Calculated properties

Formula	Space group	Functional	Result
AgSe2Br6	P-1	r2SCAN+rVV10 shifted to the HSE06 gap	refractive index n (λ → ∞) 3.24; optical dielectric constant 10.5; long-wavelength refractive-index anisotropy 1.470; optical anisotropy Δn (589 nm) 2.517; photon energy at which the direct absorption coefficient reaches 1 μm⁻¹ 0.89 eV; calculated absorption onset relative to the band gap 0.18 eV
Na<sub>2</sub>PbNpF<sub>8</sub>	Pmmm	r2SCAN shifted to the HSE06 gap	refractive index n (λ → ∞) 1.58; optical dielectric constant 2.51; refractive index at 589 nm 1.60; long-wavelength refractive-index anisotropy 0.030; optical anisotropy Δn (589 nm) 0.036; Abbe number 44
Rb<sub>4</sub>YAc<sub>3</sub>O<sub>8</sub>	R-3m	r2SCAN shifted to the HSE06 gap	refractive index n (λ → ∞) 1.84; optical dielectric constant 3.39; refractive index at 589 nm 1.88; long-wavelength refractive-index anisotropy 0.065; optical anisotropy Δn (589 nm) 0.072; Abbe number 35
Rb3Nd2AcS6	C2/m	r2SCAN+rVV10 shifted to the HSE06 gap	refractive index n (λ → ∞) 2.12; optical dielectric constant 4.51; refractive index at 589 nm 2.22; long-wavelength refractive-index anisotropy 0.096; optical anisotropy Δn (589 nm) 0.120; Abbe number 15